formula, space group, observed, method, result
Ag3AsSe3, R3c, -, DFT (r2SCAN), distance to the convex hull 18 meV/atom; cohesive energy per atom 2.86 eV/atom; density 6.29 g/cm³
C2H13B11KNO, C2/m, -, r2SCAN+rVV10, distance to the convex hull 202 meV/atom; cohesive energy per atom 4.59 eV/atom; density 1.36 g/cm³
UO2(H2AsO4)2·H2O, C2/c, -, r2SCAN+rVV10, distance to the convex hull 0.0 meV/atom; cohesive energy per atom 4.49 eV/atom; density 4.53 g/cm³; formation enthalpy with spin-orbit coupling -1.618 eV/atom
VNiSe2, P21/c, -, r2SCAN+rVV10, distance to the convex hull 97 meV/atom; cohesive energy per atom 4.45 eV/atom; density 6.10 g/cm³
CeNa2KBr6, R3, -, r2SCAN+U, distance to the convex hull 28 meV/atom; density 3.40 g/cm³
Rb2Ca2AsP, P4mm, -, r2SCAN+rVV10, distance to the convex hull 1 meV/atom; cohesive energy per atom 3.12 eV/atom; density 2.96 g/cm³
La2SiO4I2, P-1, -, r2SCAN+rVV10, distance to the convex hull 7 meV/atom; cohesive energy per atom 6.14 eV/atom; density 5.17 g/cm³; formation enthalpy with spin-orbit coupling -3.075 eV/atom
InK2I3, Immm, -, r2SCAN+rVV10, distance to the convex hull 26 meV/atom; cohesive energy per atom 2.75 eV/atom; density 3.74 g/cm³; formation enthalpy with spin-orbit coupling -1.262 eV/atom
Rb2BO3, P63/mmc, -, DFT (r2SCAN), distance to the convex hull 54 meV/atom; cohesive energy per atom 4.68 eV/atom; density 3.25 g/cm³
W2LaTlO8, C2/m, -, DFT (r2SCAN), distance to the convex hull 0.0 meV/atom; cohesive energy per atom 6.31 eV/atom; density 7.91 g/cm³; formation enthalpy with spin-orbit coupling -2.564 eV/atom
sodium manganese pyrophosphate, P1, -, r2SCAN+U, distance to the convex hull 2 meV/atom; density 3.01 g/cm³
Bi2NaCl7, P-1, -, r2SCAN+rVV10, distance to the convex hull 26 meV/atom; cohesive energy per atom 2.93 eV/atom; density 4.15 g/cm³; formation enthalpy with spin-orbit coupling -1.301 eV/atom
MoTl2CsBr6, P21/c, -, r2SCAN+U+rVV10, distance to the convex hull 41 meV/atom; density 5.34 g/cm³; formation enthalpy with spin-orbit coupling -1.107 eV/atom
ScLiCs2Cl6, R-3m, -, r2SCAN+rVV10, distance to the convex hull 0.0 meV/atom; cohesive energy per atom 3.99 eV/atom; density 3.28 g/cm³
MnLaBa2Se5, Cmc21, -, r2SCAN+rVV10, distance to the convex hull 76 meV/atom; cohesive energy per atom 4.75 eV/atom; density 5.29 g/cm³
RuNaK2F6, P21/c, -, DFT (r2SCAN), distance to the convex hull 0.0 meV/atom; cohesive energy per atom 4.08 eV/atom; density 3.60 g/cm³
taaffeite (Al8BeMg3O16), -, "density = 3.59 g/cm³ (taaffeite, single crystal, natural gem, Burma, specific gravity)", DFT (r2SCAN), distance to the convex hull 24 meV/atom; cohesive energy per atom 6.20 eV/atom; density 3.60 g/cm³
CrTeBr, P3m1, -, r2SCAN+rVV10, distance to the convex hull 0.0 meV/atom; cohesive energy per atom 3.32 eV/atom; density 5.40 g/cm³; formation enthalpy with spin-orbit coupling -0.733 eV/atom
La3NS3, Pnma, -, DFT (r2SCAN), distance to the convex hull 0.0 meV/atom; cohesive energy per atom 5.98 eV/atom; density 5.14 g/cm³
InN2H5F2, P21/c, -, r2SCAN+rVV10, distance to the convex hull 0.0 meV/atom; cohesive energy per atom 3.68 eV/atom; density 3.52 g/cm³
CoMo2S4, C2/c, -, DFT (r2SCAN), distance to the convex hull 75 meV/atom; cohesive energy per atom 4.73 eV/atom; density 5.59 g/cm³
Cs2YbF5, C2/m, -, DFT (r2SCAN), distance to the convex hull 0.0 meV/atom; cohesive energy per atom 4.55 eV/atom; density 5.31 g/cm³; formation enthalpy with spin-orbit coupling -3.589 eV/atom
Ti3MgLa2Ba2O12, P-3, -, DFT (r2SCAN), distance to the convex hull 9 meV/atom; cohesive energy per atom 6.57 eV/atom; density 6.08 g/cm³
C17H15ClO2, P21, -, r2SCAN+rVV10, distance to the convex hull 201 meV/atom; cohesive energy per atom 5.07 eV/atom; density 1.45 g/cm³